[hybrid DFT (HSE06)] Sn3Ge5Si4 in No. 6: density of states N(E) averaged over approximately EF ± 0.4 eV = 0.022 states/eV per atom, Hill shear modulus = 48.50 GPa, Hill Young's modulus EH = 118.0 GPa, Poisson's ratio (Hill) = 0.217, Vickers hardness (empirical model) = 7.324 GPa